| Crystal | Symmetry | System | Method | Remark | Seebeck coefficient at 300 K and a carrier concentration of 1e+18 cm⁻³ [uV/K] | Seebeck coefficient at 300 K and a carrier concentration of 1e+19 cm⁻³ [uV/K] | Seebeck coefficient at 300 K and a carrier concentration of 1e+20 cm⁻³ [uV/K] | Seebeck coefficient at 300 K and a carrier concentration of 1e+21 cm⁻³ [uV/K] |
|---|---|---|---|---|---|---|---|---|
| BiCuYb | P63mc | electrons as charge carriers | r2SCAN + SOC | The undoped crystal's own electrons and holes change the coefficient by 10 μV/K or more up to 10²¹ per cm³ at 300 K, up to 10²¹ at 600 K and up to 10²¹ at 900 K, and the second set's often at heavier doping and lower temperature too. Those values hang on the overlap, and on giving electrons and holes the same relaxation time. r2SCAN can close a real gap. HSE06 gives these bands no gap | -55 | -55 | -53 | -39 |
| Nb2Mg3O8 | Cmce | electrons as charge carriers | r2SCAN + SOC | - | -676 | -478 | -282 | -107 |